formula & space group & system & theory & result \\
\hline
Zn13Al3 & No. 38 & - & r²SCAN & real part of the relative permittivity at 633 nm -47; Im(ε) at 633 nm 39 \\
Pt2Te & No. 194 & - & r²SCAN & real part of the relative permittivity at 633 nm -12; Im(ε) at 633 nm 25 \\
CoNi2 & No. 62 & - & r²SCAN & Co 3d contribution to N(EF) in states per eV per Co atom 0.72; Ni 3d contribution to N(EF) in states per eV per Ni atom 0.49 \\
HfSnZnN & No. 63 & - & r2SCAN+rVV10 & formation energy per atom -0.34 eV/atom \\
NbVPt2 & Cmmm & - & r²SCAN & atomic volume 15.3 Å³ per atom \\
UPd2Al3 & No. 191 & (10-10) surface plane & r²SCAN & surface energy 1.54 J m-2 \\
AgPtF6 & C2/c & - & r2SCAN shifted to the HSE06 gap & refractive index along the b axis at 589 nm 2.83; a-axis refractive index at 589 nm 2.15; index of refraction at 589 nm for light polarized perpendicular to the ab-plane 3.21 \\
Co3AsO8 & No. 166 & at 20 GPa & PBEsol & mean density of states in a window of roughly ±0.4 eV centred on EF 0.660 states/eV per atom; electron spin polarization in an energy window around EF -65.66 %; highest spin moment of any atom 0.535 μ_B \\
Mn2FeCo2IrAl2 & No. 115 & - & r2SCAN + SOC & magneto-crystalline anisotropy energy density K_MCA -3.21 MJ/m³; MAE -0.40 meV per magnetic atom; spin contribution to the magnetization 0.82 T \\
chalcopyrite CdSnP2 & I-42d & +1.5% biaxial strain in the (001) plane & PBEsol & atomic volume 25.2 Å³ per atom \\
Ag2ZnMnO4 & No. 10 & - & r2SCAN+U shifted to the HSE06 gap & refractive index n for 589 nm light polarised at 26° to the c axis 2.90; real part of the refractive index at 589 nm with the electric field 43° off the a axis 2.98; refractive index along the b axis at 589 nm 3.08 \\
ZrWSi & No. 62 & (100) surface plane, 10.4 Å film & PBEsol & work function φ 3.28 eV \\
RbNiRhCl6 & P312 & - & r2SCAN+U+rVV10 & mean atoms-in-molecules (AIM) basin volume for Rb 28.3 Å3; mean atoms-in-molecules (AIM) basin volume for Ni 10.1 Å3; mean atoms-in-molecules (AIM) basin volume for Rh 13.1 Å3; mean atoms-in-molecules (AIM) basin volume for Cl 27.9 Å3 \\
Ni5GaAs & P4/mmm & (113) surface, no spin & r²SCAN & surface energy 1.86 J m-2 \\
Sc3TeS & No. 11 & - & HSE06 & theoretical energy gap 0.00 eV \\
Hf2FeGe2 & No. 12 & - & r²SCAN & formation energy per atom -0.57 eV/atom \\
Co2TeO6 & P42/mnm & - & r2SCAN + SOC & spin-orbit-induced spin splitting in the valence band 0.00 meV; valence-band spin-splitting coefficient α 0.00 eV Å; CB spin splitting 0.00 meV; spin-splitting strength α in the conduction band 0.00 eV Å \\
Ni8Pt6Al & P-1 & - & r²SCAN & atomic volume 12.8 Å³ per atom \\
ordered YTa0.5Nb0.5Si & No. 115 & Y_{i}^{0}, 24-atom cell & r2SCAN-L & mean density of states in a window of roughly ±0.4 eV centred on EF 0.603 states/eV per atom \\
SnH5C2PO3 & No. 9 & p-type carriers & HSE06 + SOC & maximum power factor per unit relaxation time (PF/τ) at 300 K 13 ×10¹⁰ W/(m K² s); maximum power factor per unit relaxation time (PF/τ) at 600 K 18 ×10¹⁰ W/(m K² s); maximum power factor per unit relaxation time (PF/τ) at 900 K 21 ×10¹⁰ W/(m K² s) \\
Au8ZnAl2 & C2/m & - & r²SCAN & mean Bader charge on gold atoms -0.57 e; mean Bader charge on zinc atoms 0.64 e; mean Bader charge on aluminum atoms 1.98 e \\
MgCo2B2 & No. 70 & - & r²SCAN & Co 3d contribution to N(EF) in states per eV per Co atom 0.13; B 2p contribution to N(EF) in states per eV per B atom 0.068 \\
NaTl2GaBr4 & P2/m & - & r2SCAN+rVV10 & E above hull 85 meV per atom; cohesive energy (E_coh) 2.87 eV/atom; density ρ 5.38 g/cm^3; formation energy with SOC -0.973 eV/atom \\
LaTaO4 & No. 15 & - & r²SCAN & stiffness coefficient c46 -2.6 GPa \\